crystal, space group, case, functional, result
HfTa2S2Se4, P3m1, +3% biaxial strain in the (0001) plane, DFT (LDA), density of states within about 0.2 eV of the Fermi energy 0.699 states/eV per atom
V2Se3, C2/m, -, r²SCAN+rVV10, electron band mass 1.90 m_0